DFT results

La2AlSi in Pmc21 was studied in r2SCAN+rVV10+SOC, where its unit cell volume (8 atoms) equals 218.2 Å³. Pt4Cu in I4/mmm was studied in PBEsol, where its cell volume V equals 143.2 Å³ and its number of formula units Z equals 2. Within r2SCAN, CdHgZn6Se8 in Cm is found to have a unit cell volume of 776.8 Å³ and a number of formula units Z of 2. Ca3Cr2Si3O12 in Ia-3d was studied in r2SCAN+U, where its volume of the conventional unit cell (Z = 8) equals 1731 Å³ and its volume per atom equals 10.82 Å³. Within rev-vdW-DF2, ScCuSe2 in R-3m is found to have a volume of the conventional unit cell (hexagonal axes, Z = 3) of 301.9 Å³. Within r2SCAN, TiPt3Au2 in Cmmm is found to have a cell volume V of 190.3 Å³ and a number of formula units Z of 2. LaNiGe2 in Pnma was studied in r2SCAN, where its cell volume (16 atoms) equals 313.0 Å³. Within r2SCAN+rVV10, LaLuS3 in Pnma is found to have a cell volume V (Z = 4) of 480.6 Å³. Within r2SCAN, CsRb4F5 in C2/m is found to have a volume of the conventional unit cell of 1025 Å³, a number of atoms in the cell of 40 and a volume per atom of 25.62 Å³. Rb2CuRhBr6 in I4 was studied in r2SCAN+rVV10, where its cell volume equals 543.2 Å³ and its number of formula units Z equals 2. Within r2SCAN, Pt3GeO8 in C2/m is found to have a cell volume of 249.8 Å³, a number of atoms in the cell of 24 and a volume per atom of 10.41 Å³. Within PW91, rock-salt TiN in Fm-3m is found to have a unit cell volume of 77.16 Å³ and a number of atoms in the cell of 8.